First-principles data

| Formula | Symmetry | Theory | Remark | Energy per atom referenced to the Fd-3m structure [meV per atom] |
|---|---|---|---|---|
| Cu2In | I4/mmm | r²SCAN+SOC | doubtful | 61.13 |